Formula & Space group & System & Functional & Remark & Result \\
\hline
AgCrFO$_{3}$ & C2/m & - & r2SCAN & - & bulk modulus B 13 GPa \\
Tl2PbMgO6 & R3 & - & r2SCAN & - & Bader partial charge averaged over Tl sites 1.59 e; Bader partial charge averaged over Pb sites 2.11 e; Bader partial charge averaged over Mg sites 1.77 e; Bader partial charge averaged over O sites -1.18 e \\
Ir-Al compound IrAl$_{3}$ & P6$_{3}$/mmc & - & r2SCAN+SOC & The undoped crystal's own electrons and holes change the coefficient by 10 μV/K or more up to 10²¹ per cm³ at 300 K, up to 10²¹ at 600 K and up to 10²¹ at 900 K, and the second set's often at heavier doping and lower temperature too. Those values, of which some even have their sign reversed, hang on the overlap, and on giving electrons and holes the same relaxation time. HSE06 gives these bands no gap & thermoelectric power of the undoped crystal parallel to the a axis at 300 K 2 μV K⁻¹; thermoelectric power of the undoped crystal parallel to the a axis at 600 K 6 μV K⁻¹; thermoelectric power of the undoped crystal parallel to the a axis at 900 K 10 μV K⁻¹; undoped c-axis Seebeck coefficient at 300 K -15 μV K⁻¹; undoped c-axis Seebeck coefficient at 600 K -28 μV K⁻¹; undoped c-axis Seebeck coefficient at 900 K -37 μV K⁻¹ \\
AgGaS$_{2}$(101)/cubic SrZrO$_{3}$(100) heterostructure & - & - & r2SCAN+rVV10 with HSE06 band edges & - & ΔE$_{v}$ (AgGaS$_{2}$ relative to SrZrO$_{3}$) 1.62 eV; ΔE$_{c}$ (AgGaS$_{2}$ relative to SrZrO$_{3}$) -0.954 eV \\
Au-Ga-Bi compound Au$_{2}$GaBi & Pmmn & - & r2SCAN & - & absorption cross section per unit volume of a small sphere in water from 400 to 700 nm 14 μm²/μm³; absorption cross section per unit volume of a small sphere in water from 700 to 1350 nm 2.5 μm²/μm³ \\
AsS$_{2}$Sb$_{2}$ & C2/m & P atom occupying a S lattice site (PS), Wyckoff position 4i (0.2, 0, 0.74), at the chemical potential limit that most favours the defect & r2SCAN+rVV10 with HSE06 band edges & - & E$_{f}$(q = +1, E$_{F}$ = E$_{VBM}$) 1.17 eV; E$_{f}$(q = 0, E$_{F}$ = E$_{VBM}$) 0.66 eV; E$_{f}$(q = -1, E$_{F}$ = E$_{VBM}$) 0.66 eV \\
AsF$_{6}$O$_{2}$P & P-1 & at a pressure of 2 GPa & HSE06+D3(BJ) & - & lowest optical phonon frequency at Γ (imaginary shown as negative) 47.53 cm^-1 \\
zirconium cobalt boride (ZrCo$_{3}$B) & Pm-3m & - & r2SCAN & - & R at λ = 450 nm 54 %; R at λ = 550 nm 55 %; R at λ = 633 nm 49 %; R at λ = 650 nm 49 % \\
C$_{18}$H$_{54}$B$_{2}$P$_{2}$Si$_{4}$ & P-1 & - & r2SCAN+rVV10 shifted to the HSE06 gap & - & direct absorption onset at α = 1 μm⁻¹ 7.05 eV; theoretical optical absorption onset relative to E$_{g}$ 0.35 eV; direct absorption onset at α = 10 μm⁻¹ 7.27 eV; direct absorption coefficient at 589 nm 0.00 per μm; maximum theoretical PV efficiency for a 0.5-micrometer-thick absorber (direct absorption only) 0.0 % \\
orthorhombic GdO$_{3}$V & - & - & PBEsol+U & without LO-TO splitting & highest phonon wavenumber at q = 0 (without LO–TO splitting) 644 cm^-1 \\
potassium yttrium gallium chloride (K$_{2}$YGaCl$_{6}$) & R3 & - & r2SCAN+rVV10 shifted to the HSE06 gap & - & static index of refraction (electronic only) 1.74; electronic dielectric constant 3.01; RI at 589 nm 1.78; zero-frequency electronic birefringence Δn(0) 0.017; birefringence value (Δn) at λ = 589 nm 0.018; Abbe coefficient 26 \\
WCu2Zn & P4/mmm & - & PET-OMat-S (machine-learned potential) & - & formation energy per atom 0.13 eV per atom \\